Computed values

Within DFT (r2SCAN), HgAs2O6 (space group P6_3/mcm) is found to have a unit cell volume of 207.2 Å³ and a number of atoms in the cell of 18.
Y2C electride was studied in revTPSS, where its unit cell volume (hexagonal axes, Z = 3) equals 205.7 Å³ and its volume per atom equals 22.86 Å³.
SrAg2SiS3Se (space group P1) was studied in DFT (r2SCAN), where its unit cell volume (8 atoms) equals 182.3 Å³.
HfSiSe (space group I4/mmm) was studied in r²SCAN+rVV10, where its unit cell volume equals 230.5 Å³ and its number of atoms in the cell equals 12.
Li2MgIr (space group P-43m) was studied in DFT (r2SCAN), where its unit cell volume (Z = 4) equals 232.8 Å³.
Nb4CoP (space group P4/mcc) was studied in DFT (PBE), where its unit cell volume (12 atoms) equals 188.3 Å³.
Within r²SCAN+D3(BJ)-ATM, YFI2 (space group P6_3/mmc) is found to have a unit cell volume (8 atoms) of 226.7 Å³ and a volume per atom of 28.34 Å³.
K3MoF8 (space group C2/c) was studied in r²SCAN+U, where its unit cell volume equals 756.5 Å³, its number of atoms in the cell equals 48 and its volume per atom equals 15.76 Å³.
Within DFT (r2SCAN), Sc8As4S3 (space group R-3m) is found to have a unit cell volume (hexagonal axes) of 905.8 Å³ and a number of atoms in the cell of 45.
Zn2B2O5 (space group Cm) was studied in r²SCAN+rVV10, where its unit cell volume equals 195.3 Å³, its number of atoms in the cell equals 18 and its volume per atom equals 10.85 Å³.
Within PET-MAD-S 1.6 (machine-learned potential), Hf3LiAl2 (space group P4/mmm) is found to have a unit cell volume (6 atoms) of 112.4 Å³ and a volume per atom of 18.73 Å³.
Within r²SCAN+rVV10, RbGaBr3 (space group P21/c) is found to have a unit cell volume of 696.8 Å³, a number of atoms in the cell of 20 and a volume per atom of 34.84 Å³.